First-principles data

KNa5(C2O4)3 (P-1, #2)
functional: r²SCAN+rVV10
heat of formation: -1.68 eV/atom

SiH4Te (Amm2)
functional: r²SCAN+rVV10
heat of formation: 0.00 eV/atom

Pd2InTi (P4/mmm, #123)
functional: TPSS
heat of formation: -0.56 eV/atom

CsCuS (Cmcm, #63)
functional: DFT (PBEsol)
heat of formation: -0.77 eV/atom

Lu0.75Bi0.25VO4 (I4_1/amd, #141), statistically disordered mixed crystal
functional: DFT (r2SCAN)
heat of formation: -2.96 eV/atom

mercuric chloride (HgCl2) (Pnma, #62)
functional: DFT (r2SCAN)
heat of formation: -0.77 eV/atom
lab value: formation enthalpy = -224.3 kJ/mol, or -0.7749 eV/atom (orthorhombic)

La2Co2S5 (Pbam, #55)
functional: r²SCAN+rVV10
heat of formation: -1.55 eV/atom

Rb4CrBr6 (P4/mnc, #128)
functional: r²SCAN+U+rVV10
heat of formation: -1.71 eV/atom

magnesium plumbide (Mg2Pb) (Fm-3m, #225)
functional: LAK
heat of formation: -0.03 eV/atom
lab value: formation enthalpy = -12.6 kcal/mol

Cs2TaAt6 (I4/mmm, #139)
functional: r²SCAN+rVV10
heat of formation: -0.88 eV/atom

Ba(BF4)F (Pmn2_1, #31)
functional: DFT (r2SCAN)
heat of formation: -3.65 eV/atom

C6H23N3NiO7S (P-1)
functional: rVV10
heat of formation: -0.58 eV/atom